When tetragonal Y$_{5}$Al$_{3}$ (space group I4/mcm) is calculated with r²SCAN, the reflectance (450 nm) is 48 %, the reflectance (550 nm) is 51 %, the reflectance (633 nm) is 54 % and the reflectance (650 nm) is 54 %.

We ran r²SCAN on rhombohedral ZnPb$_{3}$S$_{3}$Se (space group R3m) (in the SnPb$_{3}$S$_{3}$Se lattice) (remark: doubtful: a control may not isolate what it is meant to, or may not be quite as described) and found that its calculated smallest direct gap is 0.960 eV.

When monoclinic AgPdAs$_{2}$O$_{7}$ (space group C2) is calculated with r²SCAN, the electron mass (at 23° from [101]) is 1.4 m_e, the electron mass (along b) is 2.2 m_e and the electron mass (at 2° from [10−1]) is 7.5 m_e.

When orthorhombic rubidium metatitanate (space group Cmce) is calculated with r²SCAN, the energy above hull is 6 meV/atom, the cohesive energy is 5.07 eV/atom and the density is 3.71 g/cm³.

When rhombohedral KZnGa$_{3}$P$_{4}$ (space group R3m) is calculated with G₀W₀@r2SCAN (with r2SCAN's spin-orbit coupling added), the calculated least direct gap by G0W0 with spin-orbit coupling is 1.67 eV and the calculated excess of the least direct gap over the band gap by G0W0 with spin-orbit coupling is 0.00 eV.

We ran r²SCAN on monoclinic ScPtAlSi (space group C2/m) and found that its permittivity at 633 nm (ε1) is 2.5 and its permittivity at 633 nm (ε2) is 24.

When monoclinic RbYSi$_{2}$O$_{6}$ (space group C2/c) is calculated with r²SCAN, the formation energy is -3.13 eV per atom.

When cubic Y$_{3}$ScP$_{4}$ (space group Pm-3m) is calculated with vdW-DF3-opt1, the elastic Debye temperature is 459.7 K.

When orthorhombic In$_{3}$GaF$_{6}$ (space group Fmmm) is calculated with r²SCAN, the electrons per atom (filled shells, In 5s) is 1.7, the band centre from the valence band top (filled shells, In 5s) is -2.02 eV, the electrons per atom (filled shells, In 5p) is 0.5, the band centre from the valence band top (filled shells, In 5p) is -3.88 eV, the electrons per atom (filled shells, Ga 4s) is 0.4 and the band centre from the valence band top (filled shells, Ga 4s) is -7.58 eV.

When interstitial H in Ti2Ga5Ge (space group P42/nnm) is calculated with r²SCAN, the binding energy of one added H atom is -0.94 eV, the volume that one added H atom takes up is 3.6 Å³ and the change of the cell's net moment with one H atom added is 0.00 μB.

When Cs3NaPu2I9 (space group C2/m) is calculated with r2SCAN+U, the calculated band gap is 0.00 eV.

When trigonal In$_{2}$Ga$_{2}$PAs$_{3}$ (space group P3m1) (+2.4% uniaxial strain parallel to [0001]) is calculated with r²SCAN, the volume is 25.3 Å³ per atom.